Calculated properties

DD-r2SCANH with spin-orbit coupling run on monoclinic YNbO4 finished: smallest vertical gap relative to the band gap Eg, both from DD-r2SCANH = 0.16 eV
DD-r2SCANH with spin-orbit coupling run on chalcopyrite CuAlS2 (space group I-42d) finished: smallest vertical gap relative to the band gap Eg, both from DD-r2SCANH = 0.00 eV
DD-r2SCANH with spin-orbit coupling run on pyrite-type CdS2 finished: smallest vertical gap relative to the band gap Eg, both from DD-r2SCANH = 0.30 eV
DD-r2SCANH with spin-orbit coupling run on tetragonal NaGaTe2 (space group I4/mcm) finished: smallest vertical gap relative to the band gap Eg, both from DD-r2SCANH = 0.27 eV
DD-r2SCANH with spin-orbit coupling run on AgScSeS (space group R3m) finished: smallest vertical gap relative to the band gap Eg, both from DD-r2SCANH = 0.79 eV
DD-r2SCANH with spin-orbit coupling run on orthorhombic MgGeN2 (space group Pna21) finished: smallest vertical gap relative to the band gap Eg, both from DD-r2SCANH = 0.00 eV
DD-r2SCANH with spin-orbit coupling run on monoclinic BaCaMgWN4 (space group P2_1/c) finished: smallest vertical gap relative to the band gap Eg, both from DD-r2SCANH = 0.08 eV